{"formula": "CrTaZr", "sg": "Imma", "xc": "r²SCAN", "field gradient Vzz (Zr) [×10²¹ V/m²]": -2.41, "field gradient's asymmetry (Zr)": 0.74, "quadrupole coupling size (Zr) [MHz]": 10.2, "highest NQR line (Zr) [MHz]": 2.83, "field gradient Vzz (Ta) [×10²¹ V/m²]": -4.99, "field gradient's asymmetry (Ta)": 0.12}